DFT results

- NpPdBi (F-43m, No. 216): HSE06 hybrid DFT theoretical least direct gap 0.27 eV
- CuAu-ordered CuInS2 (P-4m2), In on Cu's site, in the growth that favours it most: r²SCAN with HSE06 band edges (remark: further charges may be stable) formation energy with Fermi level at valence band top (charge +2) -0.71 eV, formation energy with Fermi level at valence band top (charge +1) 0.37 eV, formation energy with Fermi level at valence band top (charge 0) 1.48 eV